Computed values

At the r2SCAN+rVV10 level, C12H14CuN4O5 (C2, No. 5) shows a constant-volume heat capacity at 50 K of 72 J/(mol K), a constant-volume heat capacity at 100 K of 151 J/(mol K), a constant-volume heat capacity at 200 K of 263 J/(mol K), a constant-volume heat capacity at 298 K of 364 J/(mol K), a constant-volume heat capacity at 600 K of 572 J/(mol K) and a constant-volume heat capacity at 1000 K of 709 J/(mol K). At the r2SCAN+rVV10 level, FeOCl-type TiNI shows a constant-volume heat capacity at 50 K of 18.0 J/(mol K), a constant-volume heat capacity at 100 K of 33.6 J/(mol K), a constant-volume heat capacity at 200 K of 52.2 J/(mol K), a constant-volume heat capacity at 298 K of 61.5 J/(mol K), a constant-volume heat capacity at 600 K of 70.8 J/(mol K) and a constant-volume heat capacity at 1000 K of 73.2 J/(mol K).